First-principles data

crystal  symmetry  functional  result
LiY2OsO6  P21/c  r²SCAN  magnitude of m_s(Os) with SOC 1.30 Bohr magnetons
CsSrPuCl6  P-31c  r²SCAN+U  magnitude of m_s(Pu) with SOC 4.56 Bohr magnetons; net spin moment with SOC 4.86 μB per formula unit